{"formula": "tetragonal RbPb", "sg": "I4₁/acd", "case": "without spin polarization", "xc": "r2SCAN+rVV10", "density ρ [g/cm³]": 5.71, "energy of cohesion [eV/atom]": 2.32}
{"formula": "rhombohedral Fe₃CrO₆", "sg": "R3", "xc": "PBE+U", "volume [Å^3/atom]": 10.4}